We ran r2SCAN+rVV10 with HSE06 band edges on Cl on Te's site in ZnTe (F-43m) (remark: further charges may be stable) and found that its zero phonon line (hole capture at charge -1) is 1.19 eV, its relaxation energy (hole capture at charge -1) is 0.52 eV, its mean phonon energy (hole capture at charge -1) is 18 meV, its classical barrier to nonradiative capture (hole capture at charge -1) is 0.22 eV, its emission peak if radiative (hole capture at charge -1) is 0.68 eV and its emission width at 300 K (hole capture at charge -1) is 0.39 eV. When Li4P2Sr (R-3m) is calculated with SCAN+rVV10 (remark: doubtful: the cell isn't fully relaxed), the volume is 17.6 Å³ per atom. We ran DFT-r2SCAN on the (102) facet of AgCuGa2Se4 (I-4) (Se termination above AgCuGa2Se2) and found that its mean surface energy is 0.41 J/m² and its mean tensile surface stress averaged over directions is 0.4 N/m. We ran DFT-r2SCAN on Co4InSc5 (P4/mmm) and found that its magnetisation is 0.11 T and its spin polarisation at Fermi level is 19 %. We ran DFT-r2SCAN on Al16Ca6Ir7 (Fm-3m) and found that its interband ε2 (3 eV) is 7.8 and its interband ε2 (5 eV) is 7.5. We ran PET-OMat-S (machine-learned potential) on Br3CaK (Cmcm) ((001) biaxial strain, ε = -0.75%) and found that its energy relative to the unstrained cell is 0.377 meV/atom and its mean in-plane stress, positive in tension is -0.244 GPa. We ran r2SCAN with the coupling to phonons on BaNi8P4 (I4/m) and found that its Sommerfeld coefficient γ in r2SCAN, with any correction for spin-orbit coupling is 26.43 mJ/(mol K²). When V2WO6 (P42/mnm) is calculated with r2SCAN+U, the formation energy is -2.42 eV per atom. We ran r2SCAN+SOC on AgAuBa2Sb2 (P-6m2) (remark: doubtful: it includes the strain energy of another functional's geometry) and found that its formation energy is -1.00 eV per atom. We ran DFT-r2SCAN on Cs2O4ScY (P-3m1) and found that its formation energy is -2.86 eV per atom. We ran DFT-r2SCAN on F6KTiTl (P312) and found that its field gradient Vzz (K) is 2.57 ×10²¹ V/m², its field gradient's asymmetry (K) is 0.00, its quadrupole coupling size (K) is 3.74 MHz, its highest NQR line (K) is 1.87 MHz, its field gradient Vzz (Tl) is 1.95 ×10²¹ V/m² and its field gradient's asymmetry (Tl) is 0.00. When Sc8Bi7Se (Fm-3m) is calculated with DFT-r2SCAN, the formation energy is -0.95 eV per atom. We ran r2SCAN+U+rVV10 on CsTi2Cl7 (P2/c) and found that its bulk modulus is 21 GPa. We ran r2SCAN+U on PaV(PO4)2 (P-3m1) and found that its magnetic moment is 0.00 μB per atom. When S2Se2Te3Y4 (C2/m) is calculated with r2SCAN+SOC, the undoped conductivity over relaxation time (900 K) is 0.0012 ×10¹⁸ per Ω m s. We ran r2SCAN+rVV10 on AsBiIn2 (P-4m2) and found that its bulk modulus is 47 GPa.